Computed values

formula	space group	system	functional	remark	result
cubic MgIrZn2	No. 225	-	r²SCAN	-	mean atomic volume 14.4 Å³ per atom
trigonal AuAg2In	No. 156	-	PBEsol	without LO-TO splitting	highest Γ-point phonon frequency 166 1/cm
cubic WRuSi	No. 216	-	PBEsol	without LO-TO splitting	highest Γ-point phonon frequency 319 1/cm
orthorhombic Ni4AlB4	No. 71	-	a learned potential, quasi-harmonic to first order, on a structure that the potential relaxed and DFT didn't	-	axial thermal expansivity (1/c)(dc/dT) at room temperature from an ML potential 6.8 ×10⁻⁶ K⁻¹
double perovskite Sr2InReO6	-	-	r²SCAN	-	total magnetic moment per atom 0.20 μ_B/atom
monoclinic Fe3Cl8	No. 10	-	r2SCAN+rVV10	-	mean atomic volume 22.5 Å³ per atom
monoclinic KAsS2	No. 15	-	r2SCAN+rVV10	-	total magnetic moment per atom 0.00 μ_B/atom
tetragonal La4Zn3Sb8	No. 111	-	r2SCAN+rVV10	-	ρ 7.00 g cm⁻³; energy above the lowest-energy combination of other phases -3 meV/atom; cohesive energy per atom 3.84 eV atom⁻¹; Fermi-level density of states 0.22 per eV per atom
W2Ta	I4/mmm	-	EAM (force field)	-	minimum optical phonon frequency ω_min at the Γ point (imaginary modes negative) 145.0 1/cm
rhombohedral lead nickelate (PbNiO3)	No. 148	-	r2SCAN+U	-	ρ 8.68 g cm⁻³; energy above the lowest-energy combination of other phases 44 meV/atom
tetragonal Ho2NiAgSb2	No. 115	-	PBEsol	-	mean atomic volume 22.1 Å³ per atom
orthorhombic Pa2VN3	No. 71	-	r²SCAN	-	total magnetic moment per atom 0.00 μ_B/atom
cubic LiLuPtAl	No. 216	-	the learned potential PET-MAD, at its own relaxed structure and not DFT's	-	MLIP-optimized volume 16.77 Å³ per atom; ML-potential formation energy at its own relaxed geometry -0.918 eV atom⁻¹; energy above the hull after geometry optimization with a machine-learning force field alone 12 meV/atom
tetragonal RbCu3O4	No. 123	-	r2SCAN+rVV10	-	computed energy gap 0.59 eV
orthorhombic MnRhAs	No. 62	double counting: fixed, kelvin: 600	PBEsol+DMFT at 600 K with a fixed double counting, paramagnetic	-	Eg (DMFT, paramagnetic) 0.0 eV; maximum single-axis long-lived local moment of the paramagnetic phase from DMFT 3.6 μB; largest instantaneous local magnetic moment along one axis from DMFT 3.73 μB
SrHfSiO5	C2/c	-	r²SCAN	-	mean atomic volume 13.4 Å³ per atom
SrAlTaO5	C2/c	-	HSE06	-	computed energy gap 5.52 eV
hexagonal Mg3BeB5	No. 189	-	PBE	-	mean atomic volume 10.2 Å³ per atom
K2Ti4O9	C2/m	-	the Bethe-Salpeter equation (on r2SCAN's bands)	-	E(S1) − E(T1) 55.8 meV; BSE binding energy of the lowest singlet exciton 1.104 eV; splitting between the lowest singlet and the lowest bright exciton 270 meV; splitting between the lowest singlet and the first non-dark singlet 0.000 meV
tetragonal Li2HgO2	No. 139	-	r2SCAN, of the electrons alone	-	birefringence Δn 0.148; refraction index 2.130
MnNiIr2	P-6m2	-	r²SCAN	-	E_f -0.13 eV atom⁻¹
cubic K3LiF4	No. 221	-	PBEsol	-	mean atomic volume 16.9 Å³ per atom
Li6Mn2O5	C2	double counting: following, kelvin: 600	PBEsol+DMFT at 600 K	-	spectral weight on magnetic ions normalised to the total at the poorer edge of the DMFT energy gap, assigned 0 if there is no gap or a broad band sets it 34 %
tetragonal Fe3Co4Al	No. 141	-	r²SCAN	-	ρ 7.80 g cm⁻³; energy above the lowest-energy combination of other phases -1 meV/atom; cohesive energy per atom 4.87 eV atom⁻¹; Fermi-level density of states 0.16 per eV per atom